Calculations on the HgBa2S3(101) surface [Pnma] (top layer Hg, then 2 S) with r2SCAN+rVV10 yield an occupied surface-state level above the bulk VBM of 0.26 eV and a direction-averaged surface stress (tensile positive) of 0.6 N/m.
With r2SCAN, we obtain for the NdP3O9(010) surface [C2221] (top layer 2 O, then 2 P) (remark: 4f levels left out) an occupied surface-state level above the bulk VBM of 1.35 eV, a bulk CBM minus lowest unoccupied surface-state energy of 0.15 eV and a direction-averaged surface stress (tensile positive) of 1.6 N/m.